First-principles data

* Cd₃HgZn₂TeSe₅ [Cm]: GGA-PBEsol unit cell volume 651.7 Å³, number of formula units Z 2
* LaScNi₂Si₂ [P-3m1]: r²SCAN unit cell volume 105.2 Å³, number of atoms in the cell 6
* Li2Pt(IO3)6 [P3]: r²SCAN unit cell volume 395.0 Å³, number of atoms in the cell 27, volume per atom 14.63 Å³
* Sc₂WO₆ [P312]: r2SCAN+U unit cell volume (9 atoms) 105.1 Å³, volume per atom 11.68 Å³
* LaCoO₃ [Cm]: r2SCAN+U unit cell volume 147.8 Å³, number of atoms in the cell 10, volume per atom 14.78 Å³
* BaZrP₂ [R-3m]: HSE unit cell volume (hexagonal axes, 12 atoms) 296.6 Å³
* In2Ge2Te5 [P1]: r2SCAN+rVV10 unit cell volume (Z = 3) 865.6 Å³, volume per atom 32.06 Å³
* Co₂Al [P-3m1]: r²SCAN unit cell volume (Z = 2) 68.76 Å³
* Sn7Si2C3 [P3m1]: PET-OMAD-S (machine-learned potential) unit cell volume (12 atoms) 243.7 Å³
* ZrCu2Ga [Fm-3m]: r2SCAN+SOC unit cell volume (Z = 4) 236.1 Å³
* ordered LaAl₀.₂₅In₀.₇₅Se₂ [Cm]: r²SCAN unit cell volume 845.0 Å³, number of atoms in the cell 32
* BaAg₂BiSb [P4/nmm]: r2SCAN+rVV10 unit cell volume (Z = 2) 277.4 Å³